DFT results

cadmium zinc telluride Cd2ZnTe3 (#9) / r2SCAN+rVV10 / mean phonon frequency (Cd) 96 cm-1 / mean phonon frequency (Zn) 135 cm-1 / mean phonon frequency (Te) 111 cm-1
AgInTeSe (#160) / r2SCAN+rVV10 / mean phonon frequency 107 cm-1 / Debye temperature of the mean phonon frequency 204 K / widest phonon gap 12 cm-1 / zero point energy 19.8 meV/atom / isochoric specific heat at 298 K 0.226 J/(g K)